First-principles data

| Crystal | Space group | Theory | Remark | Result |
|---|---|---|---|---|
| Fe4RuIrAl6 | I4/mmm | DFT (r2SCAN) | doubtful | shear modulus (Hill average) 42.64 GPa; Young's modulus (Hill average) 117.1 GPa; highest zone-centre vibration of the computed cell 401.4 cm⁻¹; Poisson's ratio (Hill average) 0.373; longitudinal speed of sound in a polycrystal 5.337 km/s; transverse speed of sound in a polycrystal 2.398 km/s |
| LiHg2TlSe3S | Cm | PET-MAD-S 1.6 (machine-learned potential) | - | shear modulus (Hill average) 13.64 GPa; Young's modulus (Hill average) 36.60 GPa; highest zone-centre vibration of the computed cell 365.9 cm⁻¹; energy of mixing from LiHg2TlS4 and LiHg2TlSe4 in the I-42m structure 0.850 meV/atom; Poisson's ratio (Hill average) 0.341; longitudinal speed of sound in a polycrystal 2.923 km/s |
| Pd4Tl3 | R-3 | PET-OMAD-S (machine-learned potential) | - | shear modulus (Hill average) 26.31 GPa; Young's modulus (Hill average) 73.38 GPa; elastic constant C11 158.7 GPa; elastic constant C12 110.7 GPa; elastic constant C13 77.00 GPa; elastic constant C33 196.3 GPa |
| ordered Y2Te0.5S0.5Se2 | Cm | PET-MAD-S 1.6 (machine-learned potential) | - | shear modulus (Hill average) 28.91 GPa; Young's modulus (Hill average) 70.30 GPa; highest zone-centre vibration of the computed cell 255.0 cm⁻¹; energy of mixing from Y2SSe2 and Y2TeSe2 in the C2/m structure -0.209 meV/atom; Poisson's ratio (Hill average) 0.216; longitudinal speed of sound in a polycrystal 4.110 km/s |
| LuIrFeB2 | I-4m2 | MACE-MPA-0 (machine-learned potential) | - | shear modulus (Hill average) 93.23 GPa; Young's modulus (Hill average) 192.5 GPa; elastic constant C11 184.6 GPa; elastic constant C12 18.51 GPa; elastic constant C13 18.55 GPa; elastic constant C33 141.8 GPa |
| ZnCdHg4S2Se4 | Cm | N12 | - | shear modulus (Hill average) 17.20 GPa; Young's modulus (Hill average) 46.45 GPa; highest zone-centre vibration of the computed cell 285.1 cm⁻¹; energy of mixing from CdHg2SSe2 and ZnHg2SSe2 in the Cmc21 structure 2.472 meV/atom; Poisson's ratio (Hill average) 0.350; longitudinal speed of sound in a polycrystal 3.258 km/s |
| In4BAs5 | I-4 | MACE-MPA-0 (machine-learned potential) | - | shear modulus (Hill average) 23.97 GPa; Young's modulus (Hill average) 63.30 GPa; elastic constant C11 85.53 GPa; elastic constant C12 42.94 GPa; elastic constant C13 47.82 GPa; elastic constant C33 80.22 GPa |
| TiRhCuSi2 | I-4m2 | PET-OMat-S (machine-learned potential) | - | shear modulus (Hill average) 40.19 GPa; Young's modulus (Hill average) 111.2 GPa; elastic constant C11 171.7 GPa; elastic constant C12 152.4 GPa; elastic constant C13 134.1 GPa; elastic constant C33 276.9 GPa |
| TaMoCo | I4mm | EAM (force field) | doubtful: it relaxed to a cell whose proportions differ from the given one's by over 8% | shear modulus (Hill average) 62.80 GPa; Young's modulus (Hill average) 167.8 GPa; Poisson's ratio (Hill average) 0.336 |
| ordered Sr2PCl0.5Br0.5 | P2/m | DFT (r2SCAN) | - | shear modulus (Hill average) 21.10 GPa; Young's modulus (Hill average) 52.27 GPa; Poisson's ratio (Hill average) 0.239; longitudinal speed of sound in a polycrystal 4.177 km/s; transverse speed of sound in a polycrystal 2.446 km/s; elastic Debye temperature 256.9 K |
| MgTa2S6 | C2/m | DFT (r2SCAN) | - | shear modulus (Hill average) 8.72 GPa; Young's modulus (Hill average) 23.49 GPa; Poisson's ratio (Hill average) 0.346; longitudinal speed of sound in a polycrystal 3.003 km/s; transverse speed of sound in a polycrystal 1.455 km/s |
| ordered HfSn0.5Ge0.5O4 | Pmmm | SevenNet-0 (machine-learned potential) | - | shear modulus (Hill average) 89.83 GPa; Young's modulus (Hill average) 232.3 GPa; highest zone-centre vibration of the computed cell 771.4 cm⁻¹; energy relative to the Immm order 8.746 meV/atom; Poisson's ratio (Hill average) 0.293; longitudinal speed of sound in a polycrystal 6.260 km/s |
| ordered PdAl0.75Ga0.25 | Im-3m | MACE-MPA-0 (machine-learned potential) | - | shear modulus (Hill average) 33.09 GPa; Young's modulus (Hill average) 92.26 GPa; highest zone-centre vibration of the computed cell 262.0 cm⁻¹; energy of mixing from PdAl and PdGa in the Pm-3m structure 2.393 meV/atom; Poisson's ratio (Hill average) 0.394 |
| La4Au2Ag3 | P-3m1 | PET-OMAD-S (machine-learned potential) | - | shear modulus (Hill average) 15.07 GPa; Young's modulus (Hill average) 41.96 GPa; elastic constant C11 99.65 GPa; elastic constant C12 72.36 GPa; elastic constant C13 43.37 GPa; elastic constant C33 80.65 GPa |